When monoclinic Hf₈VMo [P2₁/m] (2/2 SL) is calculated with r²SCAN, the average bond length from Mo to its 8 closest atoms is 2.899 angstrom and the average bond length from V to its 8 closest atoms is 2.919 angstrom.